First-principles data

Crystal	Space group	Method	Remark	Result
Fe5Co3Pt2	P4/mmm, no. 123	DFT-PBEsol	another spin order may be lower	magnetic moment 19.80 μB per formula unit
Li4Cu2SbAsS8	Cm, no. 8	DFT-r2SCAN	-	magnetic moment 0.00 μB/formula unit